Simulation summary

Within HSE06, Mg$_{6}$Ga$_{2}$O$_{9}$ [P-31m] is found to have a magnetic moment of 0.00 μB per formula unit. LuDyO$_{4}$ [Cm] was studied in HSE12s (remark: another spin order may be lower), where its magnetic moment equals 5.00 μB per formula unit. Ru$_{3}$Al$_{2}$Ge$_{3}$ [P-1] was studied in r2SCAN, where its magnetic moment equals 0.00 μB per formula unit. Within r2SCAN, Ti$_{5}$Si$_{4}$ [Pnma] is found to have a magnetic moment of 0.00 μB per formula unit. Within PBE, Cs3Ag3Sb2 [R-3m] is found to have a magnetic moment of 0.00 μB per formula unit. wolframite-type manganese molybdate [P2/c] was studied in HSE06, where its magnetic moment equals 0.00 μB per formula unit. Within HSE06, AgMnBi [P4/nmm] is found to have a magnetic moment of 0.00 μB per formula unit. Sc$_{3}$Sb$_{2}$S [P-3m1] was studied in r2SCAN+rVV10, where its magnetic moment equals 0.00 μB per formula unit. Zn$_{4}$Cr$_{3}$V(P$_{2}$O$_{7}$)$_{4}$ [P1] was studied in r2SCAN+U (remark: the magnetic order is undecided), where its magnetic moment equals 7.00 μB per formula unit. 1T-Li$_{2}$NiO$_{2}$ was studied in WC (remark: other calculations of this phase find no net moment), where its magnetic moment equals 2.0 μB per formula unit. NpPuTe$_{6}$ [Amm2] was studied in r2SCAN+rVV10, where its magnetic moment equals 8.71 μB per formula unit. CaTa2Ir2 [I4/mmm] was studied in r2SCAN, where its magnetic moment equals 0.00 μB per formula unit. Within r2SCAN+rVV10, Nb$_{3}$Te$_{4}$ [P6$_{3}$/m] is found to have a magnetic moment of 0.00 μB per formula unit. Within r2SCAN, Cr$_{2}$Cu$_{5}$Ga$_{3}$ [P2$_{1}$/m] is found to have a magnetic moment of 0.01 μB per formula unit. Within PW91, MnFePdNi$_{5}$ [P4/mmm] (remark: another spin order may be lower) is found to have a magnetic moment of 9.58 μB per formula unit. Within r2SCAN, AgNiCrF6 [C2/c] is found to have a magnetic moment of 0.00 μB per formula unit. Within r2SCAN, Mg4ZnO5 [I4/m] is found to have a magnetic moment of 0.00 μB per formula unit. TiTa2MoO6 [R3] was studied in vdW-DF2 (remark: another spin order may be lower), where its magnetic moment equals 1.94 μB per formula unit. C8H20F6N4O6PRh2 [P-1] was studied in r2SCAN+rVV10, where its magnetic moment equals 1.00 μB per formula unit. CsSrSbO$_{3}$ [P3] was studied in r2SCAN, where its magnetic moment equals 0.00 μB per formula unit. TiReS$_{3}$Se [P3m1] was studied in optB88-vdW (remark: another spin order may be lower), where its magnetic moment equals 0.63 μB per formula unit. MnCo$_{2}$ [P4/mmm] was studied in r2SCAN, where its magnetic moment equals 6.88 μB per formula unit. Within BEEF-vdW, Nd$_{2}$Ni$_{4}$AlSi$_{3}$ [P-4m2] (remark: another spin order may be lower) is found to have a magnetic moment of 6.77 μB per formula unit. Within r2SCAN, Ba$_{5}$TbTe$_{3}$ [P4/nmm] (remark: 4f moments left out; the magnetic order is undecided) is found to have a magnetic moment of 0.7 μB per formula unit.